At the r2SCAN level, CsLiZrF₆ (P-31c, No. 163) shows a cell volume (Z = 2) of 332.2 Å³ and a volume per atom of 18.46 Å³.
At the r2SCAN+rVV10 level, NaAg₃ZrS₄ (P-43m, No. 215) shows a unit cell volume (9 atoms) of 223.0 Å³ and a volume per atom of 24.78 Å³.
At the r2SCAN level, NaV₅S₈ (Cm, No. 8) shows a cell volume (Z = 2) of 502.0 Å³.
According to HSE06, Ca₄Ni₄Al (C2/m, No. 12) has a unit cell volume (Z = 2) of 371.6 Å³.